Computed values

crystal, symmetry, method, result
Al4S4TeSe, Imm2, DFT (LDA), volume of the conventional unit cell (20 atoms) 471.3 Å³
GeSnC, Ima2, DFT (LDA), unit cell volume 205.7 Å³; number of formula units Z 4
RbAuSe, Cmcm, r²SCAN+rVV10, unit cell volume 375.2 Å³; number of atoms in the cell 12
CaPd4Au8, I4/mmm, DFT-r2SCAN, cell volume 472.2 Å³; number of formula units Z 2
CsTa2O5F, I-4m2, DFT-r2SCAN, unit cell volume 584.3 Å³; number of atoms in the cell 36
Ba4BiTaO8, Cmmm, r²SCAN+D3(BJ), conventional cell volume (Z = 2) 492.5 Å³; volume per atom 17.59 Å³
Ca4Ni3Cu, Pmm2, DFT-r2SCAN, volume of the conventional unit cell (Z = 1) 177.5 Å³
CdRhF6, R-3, DFT-r2SCAN, unit cell volume (hexagonal axes) 328.5 Å³; number of formula units Z 3; volume per atom 13.69 Å³
PbGeSe2, Pmc21, rVV10, cell volume (Z = 2) 219.4 Å³
ZrPd2In, Fm-3m, PET-OMAD-S (machine-learned potential), cell volume V 278.6 Å³; number of formula units Z 4; volume per atom 17.41 Å³
TaW3Ag, Cm, PET-OMAD-S (machine-learned potential), cell volume V (Z = 2) 161.6 Å³
Zr2CoNi6, C2/m, DFT-r2SCAN, cell volume (Z = 2) 228.8 Å³